Simulation summary

Calculations on valence-band holes in LuBi<sub>2</sub>O<sub>4</sub>I (space group #123) with r2SCAN + SOC yield a Seebeck coefficient at 900 K and a carrier concentration of 1e+18 cm⁻³ of 724 uV/K, a Seebeck coefficient at 900 K and a carrier concentration of 1e+19 cm⁻³ of 527 uV/K, a Seebeck coefficient at 900 K and a carrier concentration of 1e+20 cm⁻³ of 330 uV/K and a Seebeck coefficient at 900 K and a carrier concentration of 1e+21 cm⁻³ of 144 uV/K.
Calculations on BaSn<sub>2</sub>O<sub>3</sub> (space group #15) with r2SCAN+rVV10 yield a K<sub>0</sub> of 47 GPa.
Calculations on Ni<sub>2</sub>In<sub>3</sub>Sn (space group #224) with r2SCAN yield a Voigt–Reuss–Hill shear modulus of 43.99 GPa, a VRH-averaged elastic modulus E of 114.2 GPa, a Poisson's ratio (Hill) of 0.298, a polycrystalline longitudinal elastic wave velocity v<sub>l</sub> of 4.310 km s⁻¹, a polycrystalline transverse sound velocity of 2.314 km s⁻¹ and a Θ<sub>D</sub> (elastic) of 285.5 K.
Calculations on Fr2CuF6 (space group I4/mmm) with r2SCAN yield an in-plane (ab) hole effective mass of 28 m₀.
Calculations on Mg2Ag5Au5 (space group C2/m) with r2SCAN yield an Im ε<sub>inter</sub> at ħω = 3 eV of 5.1 and an Im ε<sub>inter</sub> at ħω = 5 eV of 4.0.
Calculations on BaNiBiAs (space group #129) with r2SCAN+rVV10 yield a product of resistivity and electron mean free path along the least favourable axis of 114 ×10⁻¹⁶ Ω m².
With r2SCAN, we obtain for CaY<sub>2</sub>O<sub>4</sub> (space group #227) a frequency of the lowest Γ-point optical mode (negative values denote imaginary frequencies) of 94.22 cm^-1, an average high-frequency dielectric constant of 3.474, a polarization-averaged long-wavelength refractive index of 1.864 and a linear birefringence (e-ray index minus o-ray index) of 0.000.
With HSE06, we obtain for RaW(PO<sub>4</sub>)<sub>2</sub> (space group #12) a magnitude of the largest W magnetic moment within atomic spheres of 0.91 μ_B.
Calculations on Si<sub>4</sub>GeSn<sub>3</sub> (space group #35) (biaxial ε<sub>∥</sub> = +4.5%, (001) plane) with LDA yield a DOS near E<sub>F</sub> (about ±0.2 eV) of 0.044 states/eV per atom, a strain energy E<sub>s</sub> of 34.10 meV atom⁻¹ and an average in-plane stress (σ<sub>xx</sub> + σ<sub>yy</sub>)/2 (tensile > 0) of 4.652 GPa.
Calculations on VMoAu (space group #12) with r2SCAN yield a main component V<sub>zz</sub> of the EFG tensor at V of -1.47 ×10²¹ V/m², an asymmetry parameter η of the V EFG tensor of 0.85, a magnitude of e²qQ/h at the V site of 1.85 MHz, a highest zero-field quadrupole resonance frequency of the V nuclei of 0.366 MHz and a main component V<sub>zz</sub> of the EFG tensor at Mo of -1.60 ×10²¹ V/m².
With r2SCAN, we obtain for Ca<sub>2</sub>SnSiO<sub>4</sub>I<sub>2</sub> (space group #2) a cell volume per atom of 22.2 A^3/atom.
With SevenNet-l3i5 (machine-learned potential), we obtain for Mo4Mn5CrFe2 (space group C2/m) a ΔH<sub>f</sub> of 0.01 eV/atom.
With r2SCAN with HSE06 band edges, we obtain for N substituting for O in double perovskite Sr<sub>2</sub>ScTaO<sub>6</sub> (space group #14) (Wyckoff 4e, x = 0.32, y = 0.23, z = 0.03) (remark: further charges may be stable) a (3+/2+) level relative to the valence band maximum of 1.02 eV, a (3+/2+) level's depth below the conduction band minimum of 4.07 eV, a (2+/0) level relative to the valence band maximum of 1.65 eV, a (2+/0) level's depth below the conduction band minimum of 3.45 eV, a (0/-) level relative to the valence band maximum of 1.97 eV and a (0/-) level's depth below the conduction band minimum of 3.13 eV.
Calculations on ScAgF4 (space group P4/mmm) with PBEsol yield a frequency of the lowest Γ-point optical mode (negative values denote imaginary frequencies) of 71.05 cm^-1, an average high-frequency dielectric constant of 3.150, a polarization-averaged long-wavelength refractive index of 1.775 and a linear birefringence (e-ray index minus o-ray index) of 0.024.
With HSE06 on a learned potential's paths, we obtain for Cu vacancy diffusion in kesterite-type copper zinc germanium sulfide (ion charge: 1, path: the easiest) an activation barrier for hopping of 0.93 eV.
Calculations on ReAl<sub>12</sub> (space group #204) with r2SCAN yield a DOS at E<sub>F</sub> of 0.19 per eV per atom.
Calculations on LiRhF<sub>6</sub> (space group #148) with r2SCAN yield a 15 component of the elastic stiffness tensor in Voigt notation of -1.0 GPa.
Calculations on Ba<sub>2</sub>CoIr (space group #160) with r2SCAN+rVV10 yield a reflectance at 450 nm of 39 %, a reflectance at 550 nm of 41 %, a reflectance at 633 nm of 45 % and a reflectance at 650 nm of 44 %.
With r2SCANh, we obtain for Sc2TiO5 (space group Cmcm) (remark: without LO-TO splitting) a highest phonon wavenumber at q = 0 (without LO–TO splitting) of 794 cm^-1.
With r2SCAN+rVV10, we obtain for CsTlNpSe<sub>3</sub> (space group #11) a computed electronic band gap of 0.88 eV.
With PBEsol+SOC, we obtain for MnFe<sub>2</sub>Pd<sub>3</sub> (space group #123) (in the MnFe<sub>2</sub>Co<sub>3</sub> lattice) a DOS near E<sub>F</sub> (about ±0.2 eV) of 1.277 states/eV per atom, a largest local spin magnetic moment μ<sub>spin</sub> of 3.422 μ_B and a maximum absolute m<sub>orb</sub> over all atomic sites of 0.057 μ_B.
With HSE06+D3(BJ), we obtain for an isolated sheet of HfZr<sub>3</sub>S<sub>8</sub> (space group #10) (number of layers: 1) a CBM depth below vacuum of 5.06 eV.
Calculations on Rh<sub>2</sub>VO<sub>6</sub> (space group #150) with r2SCAN yield an average Bader volume of Rh of 11.0 Å3, an average Bader volume of V of 6.2 Å3 and an average Bader volume of O of 10.3 Å3.
With r2SCAN, we obtain for Ca<sub>7</sub>CuPt<sub>2</sub>O<sub>12</sub> (space group #5) (at a temperature of 600 K) a phonon frequency at which cumulative κ<sub>lat</sub> reaches 50% of the total of 62 cm^-1 and a phonon frequency at which cumulative κ<sub>lat</sub> reaches 90% of the total of 214 cm^-1.